Computed values

Compound; Space group; Theory; Remark; Result
Ti2PtAl3; #65; EAM (force field); doubtful: it relaxed to a cell whose proportions differ from the given one's by over 8%; conventional cell volume (Z = 2) 197.7 Å³
PbSi5N8; #166; SevenNet-l3i5 (machine-learned potential); -; unit-cell volume (hexagonal axes, 42 atoms) 406.4 Å³
HfSnS4; #12; rev-vdW-DF2; -; "conventional cell volume 272.9 Å³; number of formula units Z 2"
Cd3Hg2S3Se2; #5; r²SCAN+rVV10; -; "unit-cell volume 530.9 Å³; number of formula units Z 2"
SrCa3Pd; #31; r²SCAN+rVV10; -; "unit cell volume (10 atoms) 383.1 Å³; volume per atom 38.31 Å³"
NaIn3; Pm-3m; DFT-PBEsol; -; conventional cell volume (4 atoms) 98.96 Å³
hcp Ta; #194; DFT (LDA); -; "conventional cell volume (2 atoms) 35.29 Å³; volume per atom 17.64 Å³"
VO; #59; r²SCAN+rVV10; -; "volume of the unit cell 38.48 Å³; number of formula units Z 2"
PtMoSe4; P-3m1; optB88-vdW; -; "unit cell volume 134.0 Å³; number of atoms in the cell 6"
Mg(O2)2; #94; DFT (r2SCAN); -; cell volume V (Z = 2) 110.7 Å³
Ti2NbN3; I4/mmm; PET-OMAD-S (machine-learned potential); -; cell volume V (Z = 2) 116.9 Å³
RuCo2Si6; #164; MACE-MPA-0 (machine-learned potential); -; "unit cell volume 123.2 Å³; number of formula units Z 1; volume per atom 13.69 Å³"